DFT results

| Formula | Symmetry | System | Theory | Remark | Result |
|---|---|---|---|---|---|
| Cd2SeS | P3m1 | selenium-on-cadmium antisite defect (Se_Cd), Wyckoff position 1b at (1/3, 2/3, 0.48) | r²SCAN+rVV10 with HSE06 band edges | further charges may be stable | emission width at 300 K (electron capture at charge +1) 0.40 eV |
| Mn2Pd8S | P4/mmm | - | DFT-r2SCAN | - | states at the Fermi level 0.44 per eV per atom |
| C10H18OS4 | P21 | - | r²SCAN+rVV10 | - | formation energy -0.15 eV/atom |
| Lu3HfPd4 | Cm | - | r²SCAN+SOC | doubtful: it includes the strain energy of another functional's geometry | formation energy -0.88 eV/atom |
| C16H10Cu3N7S3 | P1 | - | r²SCAN+rVV10 | - | distance to the next valence band 0.02 eV |
| Ba2Pd2Au | Immm | - | DFT-r2SCAN | metallic, and in good metals electrons carry most of the heat | bulk over shear modulus 2.99; longitudinal sound speed 3.03 km/s; transverse sound speed 1.46 km/s; mean sound speed 1.64 km/s; Debye temperature 164 K; minimum lattice thermal conductivity 0.37 W/(m K) |
| Ba3CoO6 | C2/m | - | DFT-r2SCAN | - | density of states within about 0.2 eV of the Fermi level 0.394 states/eV per atom; spin polarisation near the Fermi level -99.82 %; largest spin moment on one atom 1.826 μB |
| Ti3Pd12Ag | P4/mmm | - | DFT-r2SCAN | - | plasma frequency 3.50 eV; rms Fermi velocity 4.04 ×10⁵ m/s; resistivity times mean free path 19.0 ×10⁻¹⁶ Ω m²; lowest plasma frequency 2.38 eV; highest plasma frequency 3.94 eV; resistivity times mean free path along best axis 16.0 ×10⁻¹⁶ Ω m² |